AsBCa₃O₃ in P6₃/mmc by r2SCAN + spin-orbit coupling => valence-band spin-splitting energy 0.00 meV, spin-splitting coefficient α_VB 0.00 eV Å, conduction-band spin splitting 0.00 meV, conduction-band spin-splitting constant α 0.00 eV Å